Simulation summary

Q: What does r2SCAN+rVV10 give for P$_{2}$S$_{8}$Sr$_{3}$ (No. 166)?
A: The total spin moment is 0.00 μB/formula unit.